DFT results

Q: What does hybrid DFT (HSE06) give for vacancy-assisted diffusion of substitutional S on N sites in wurtzite aluminum nitride (2+ charge state) (remark: The guest and the vacancy have formal charges of one sign, so they may repel, and be kept together only by the definition)?
A: The migration barrier (within the (0 0 1) plane) is 4.84 eV and the top of the highest hop in which the guest moves is 4.10 eV.

Task: estimate the r²SCAN on a learned potential's paths result for As interstitial migration in LaPdAs (P63/mmc) (path: the easiest).
Answer: migration barrier 0.48 eV

Task: estimate the CCSD(T) embedded in RPA+ result for H interstitial migration in bixbyite yttrium oxide (1+ charge state) (remark: this method missed its lab check).
Answer: migration barrier (in all three dimensions) 1.02 eV

Q: What does hybrid DFT (HSE06) give for S interstitial migration in zincblende boron arsenide (neutral charge state)?
A: The migration barrier (in all three dimensions) is 1.17 eV.

Task: estimate the RPA+ on HSE06's orbitals result for Vac_Ga migration in β-gallium oxide (3- charge state) (remark: In 90 sites r2SCAN's value is 1.57 eV, so it may not be converged with the cell's size; r2SCAN's value in the smaller cell, where this and the later corrections are taken, differs from the larger cell's by 0.43 eV; not checked against measurements).
Answer: migration barrier (one hop, over the shortest distance, 3.04 Å) 1.16 eV

Task: estimate the r²SCAN on a learned potential's paths result for Vac_Fe migration in Fe11Si5 (Pm-3m) (path: the easiest).
Answer: migration barrier 0.71 eV

Q: What does DFT (r2SCAN) give for He interstitial migration in θ-alumina (neutral charge state) (remark: this method missed its lab check)?
A: The migration barrier (along [0 1 0]) is 0.86 eV.

Task: estimate the HSE06 on a learned potential's paths result for Li migration by the interstitial mechanism in RbLiThS3 (Cmcm) (charge: 1, path: the easiest).
Answer: migration barrier 0.29 eV

Q: What does hybrid DFT (HSE06) give for Hf migration by the interstitial mechanism in GaP (F-43m) (zinc-blende, charge 0, unpaired electrons: 2)?
A: The migration barrier (in all three dimensions) is 1.21 eV.

Q: What does DFT (r2SCAN) give for vacancy-assisted diffusion of substitutional N on O sites in tetragonal tin monoxide (1+ charge state)?
A: The migration barrier (within the (0 0 1) plane) is 1.16 eV and the top of the highest hop in which the guest moves is 1.16 eV.

Q: What does HSE06 on a learned potential's paths give for Vac_Cu migration in stannite-type copper cobalt tin sulfide (ion charge: 1, path: the easiest)?
A: The migration barrier is 1.05 eV.

Q: What does hybrid DFT (HSE06) give for Al interstitial migration in zincblende gallium arsenide (3+ charge state)?
A: The migration barrier (in all three dimensions) is 0.96 eV.

Task: estimate the HSE06 on a learned potential's paths result for Cu interstitial migration in chalcopyrite CuBS2 (ion charge: 1, path: the easiest).
Answer: migration barrier 0.10 eV

Task: estimate the hybrid DFT (HSE06) result for N migration by the vacancy mechanism in SiC (4H, on C's site, paired with a vacancy of C, charge -1) (remark: this method missed its lab check).
Answer: migration barrier (within the (0 0 1) plane) 3.84 eV

Q: What does HSE06 on a learned potential's paths give for S migration by the vacancy mechanism in bismuthinite (Bi2S3) (Pnma) (charge: -2, path: the easiest)?
A: The migration barrier is 0.53 eV.